RbNiThS$_{3}$ in Cmcm by r²SCAN+rVV10 => Ni–S nearest-neighbor distance 2.31 Å, Th–S nearest-neighbor distance 2.76 Å, Rb–S nearest-neighbor distance 3.35 Å